Calculations on PdPtSi2 in Pm with DFT (r2SCAN) yield a conventional cell volume (Z = 4) of 239.3 Å³.
With DFT (PBEsol), we obtain for ordered Zr0.5Ti0.5GeSi in F222 a conventional cell volume of 384.2 Å³ and a number of atoms in the cell of 24.
With DFT (r2SCAN), we obtain for Li3Zn2PtO6 in C2/m a conventional cell volume (24 atoms) of 224.4 Å³.
With r²SCAN+D3(BJ), we obtain for ZrPt2S2Se4 in P3m1 a conventional cell volume of 196.3 Å³, a number of atoms in the cell of 9 and a volume per atom of 21.81 Å³.
Calculations on high quartz (silicon dioxide) with CHGNet 0.3.0 (machine-learned potential) yield a conventional cell volume (9 atoms) of 126.5 Å³ and a volume per atom of 14.06 Å³.
Calculations on AlIn2N2P in I-4m2 with SevenNet-0 (machine-learned potential) (remark: doubtful: it relaxed to a cell whose proportions differ from the given one's by over 8%) yield a conventional cell volume (12 atoms) of 201.9 Å³.
Calculations on Ti2AcLiO6 in Pmm2 with r²SCAN+rVV10 yield a conventional cell volume of 120.5 Å³ and a number of formula units Z of 1.
With r²SCAN+rVV10, we obtain for CsHgAs in P63/mmc a conventional cell volume (Z = 2) of 205.4 Å³.
Calculations on Pt2Ge3 in P-3m1 with DFT (LDA) yield a conventional cell volume of 85.75 Å³ and a number of atoms in the cell of 5.
With DFT (r2SCAN), we obtain for TiNb2B4 in Immm a conventional cell volume of 142.7 Å³ and a number of formula units Z of 2.
With PET-MAD-S 1.6 (machine-learned potential), we obtain for Sn2C11Si in R3m a conventional cell volume (hexagonal axes, 42 atoms) of 377.7 Å³.
Calculations on LaLuAsBi in R3m with PET-OMAD-S (machine-learned potential) yield a conventional cell volume (hexagonal axes) of 347.8 Å³ and a number of formula units Z of 3.
With vdW-DF2, we obtain for TaSc4P3N2 in Imm2 a conventional cell volume of 324.0 Å³ and a number of formula units Z of 2.
Calculations on antimony monohydride (SbH) in Ama2 with HSE06+D3(BJ) yield a conventional cell volume of 147.6 Å³, a number of formula units Z of 4 and a volume per atom of 18.45 Å³.
Calculations on Ba2RhTaO6 in Fm-3m with DFT (r2SCAN) yield a conventional cell volume (40 atoms) of 531.6 Å³.
Calculations on Tl-2212 (Tl2212) with revPBE+D3 yield a conventional cell volume (Z = 2) of 445.8 Å³.
Calculations on Nb2CN in P4/mmm with DFT (PBE) yield a conventional cell volume (4 atoms) of 44.09 Å³.
Calculations on SnNiPt2 in P4/mmm with DFT (r2SCAN) yield a conventional cell volume of 60.79 Å³ and a number of formula units Z of 1.
With revPBE, we obtain for SnCaF6 in R-3 a conventional cell volume (hexagonal axes) of 423.4 Å³ and a number of formula units Z of 3.
Calculations on AlPt2Co3 in P4/mmm with EAM (force field) yield a conventional cell volume (6 atoms) of 78.90 Å³.
Calculations on B2AlP2As in P3m1 with DFT (PBE) yield a conventional cell volume (Z = 1) of 92.17 Å³.
Calculations on ordered LaTa0.5Nb0.5Se4 in C2 with rev-vdW-DF2 yield a conventional cell volume of 644.1 Å³, a number of atoms in the cell of 24 and a volume per atom of 26.84 Å³.
With hybrid DFT (HSE06), we obtain for SnCs2Ge3O9 in P63/m a conventional cell volume of 490.5 Å³ and a number of formula units Z of 2.
Calculations on delta-SnAu with DFT (PBE) yield a conventional cell volume (4 atoms) of 95.28 Å³.